Simulation summary

Zn3BeO4 (Pmn21), at 600 K; r²SCAN; lattice contribution to the thermal conductivity 8.1 W/mK; monoisotopic lattice thermal conductivity 8.3 W/mK; lattice thermal conductivity at a grain size of 100 nm 5.2 W/mK; lattice contribution to the thermal diffusivity 2.2 mm²/s; volumetric heat capacity at constant volume 3.67 MJ/(m³ K); heat-capacity-weighted anharmonic linewidth (% of frequency) 2.3
tetragonal Zr3Ni4Sb2As2 (I-42m), at 300 K; r²SCAN; median free path of the heat carriers 47 nm; κ-weighted median phonon speed 2.8 km s⁻¹; median lifetime of heat-carrying phonons 14 ps
tetragonal YCuOSe (P4/nmm), N-for-O substitution (NO), in the growth that favours it most; r2SCAN with HSE06 band edges; charge-state 0 formation energy (EF at the VB maximum) 2.81 eV; charge-state -1 formation energy (EF at the VB maximum) 2.85 eV
film of Pm-3m YPt3 (110) on P6/mmm YGa2 (10-11); r2SCAN+rVV10; work of separation per unit area 4.11 J/m2; minimum distance across the interface d_min 2.38 Å; work function difference (YPt3 minus YGa2) 0.85 eV
SrLaI4 (C2/c), (11-1) surface, ending in I over I; r2SCAN+rVV10; surface energy γ 0.35 J/m2
monoclinic K3GaO3 (C2/m); r²SCAN; bulk modulus B 44 GPa
YRh2Si2 (I4/mmm); PBEsol; enthalpy of formation -1.18 eV per atom
film of Fm-3m Mg2Ge (111) on R3m InGaZnO4 (11-20); r2SCAN+rVV10; work of separation per unit area 1.78 J/m2; minimum distance across the interface d_min 1.95 Å; interface dipole -1.10 eV
CuAl0.643B0.357Se2 (I-42d), chemically disordered alloy; r²SCAN; avg. NN spacing (Al–Se) 2.39 Å; avg. NN spacing (B–Se) 2.12 Å
tetragonal MgZn3S4 (I-42m), Zn on the S site (ZnS); r2SCAN with HSE06 band edges; unpaired-spin count for q = +2 0.00; unpaired-spin count for q = +1 1; unpaired-spin count for q = 0 0.00; unpaired-spin count for q = -1 1
SrCaAuSi3 (Fmmm); r²SCAN; real permittivity ε′ at 633 nm 16; imaginary part of the dielectric function at 633 nm 12
Re4Al7Ge (P4mm); r²SCAN; volumetric mass density 9.72 g/cm3; decomposition energy (negative if stable) 63 meV per atom; atomization energy per atom 5.21 eV per atom; electronic density of states at the Fermi level N(EF) 0.51 per eV per atom
rhombohedral Mn2RuN (R3m); r²SCAN; CIELAB lightness L* 81; colour parameter a* 0.00; yellowness (b*) 0.00; chroma C* 1
monoclinic Tl4S3 (P2_1/c); r2SCAN+rVV10; conduction-band density-of-states effective mass 1.4 m_e; electron effective density of states (Nc) at 300 K 4.2e+19 cm^-3; CB1–CB2 separation 0.00 eV; effective mass (holes) 1.0 m_e; density-of-states mass md* for holes 2.1 m_e; effective DOS Nv (T = 300 K) 7.8e+19 cm^-3
monoclinic CeHg3Se2F6 (C2/m); r2SCAN + spin-orbit coupling; spin-orbit-induced spin splitting in the valence band 0.00 meV; valence-band linear Rashba/Dresselhaus spin-splitting coefficient 0.00 eV Å; conduction-electron spin splitting 0.00 meV; spin-splitting parameter α of the conduction band 0.00 eV Å
monoclinic Ba2Cu2Zn3 (C2/m); r²SCAN; width of the energy range where the principal components of Re ε differ in sign 0.00 eV; absorptive part ε2 of the interband dielectric function averaged from 800 to 2500 nm 41
tetragonal Ta2CuAu (P4mm); r²SCAN; bare intraband plasma frequency ħω_p 6.17 eV; minimum unscreened ħω_p over polarizations 4.97 eV; lowest plasmon frequency 16.12 eV; Q_LSP (−ε′/ε″) at 633 nm 0.09; solar absorptance of an opaque sample 37 %; T_lum (film thickness 10 nm) 20 %
ScCo4Zn (F-43m), +3% uniaxial strain along [111]; PET-OMat-S (machine-learned potential); wavenumber of the lowest-lying optical phonon at the Brillouin zone centre (negative if imaginary) 114.4 1/cm
monoclinic LiCa3Ga3 (C2/m); r²SCAN; Fermi velocity (RMS average) 3.53 10⁵ m/s; a-axis plasma energy ħω_p 2.16 eV; ħω_p,b 3.10 eV; plasma frequency along the c axis 3.15 eV
alpha-Ta5Si3 (I4/mcm), neutral Si vacancy, site 4a at 0 0 0.25, Si-rich; r²SCAN; unrelaxed E_form 3.35 eV; ΔM_net 0.0 μ_B
omega-titanium; MS2; calculated bandgap energy 0.00 eV; vs expt.: Ti (hexagonal): band gap = 0 eV (a metal, no gap)
Au2CO3 (P21/m); rev-vdW-DF2; mean atomic volume 13.5 Å3/atom
chalcopyrite CGSe, Be-for-Ga substitution (BeGa), 1 in 10; HSE06 (remark: doubtful: it includes the strain energy of another functional's geometry); substitutional energy 0.67 eV
orthorhombic disilicon dinitride oxide (Cmc2_1), interstitial H (H_i) diffusion, orthorhombic, singly positive; r²SCAN; [0 0 1] migration barrier 1.61 eV; two-dimensional migration barrier ΔEm in the (1 0 0) plane (upper limit) 1.65 eV; Em (3D, upper bound) 2.23 eV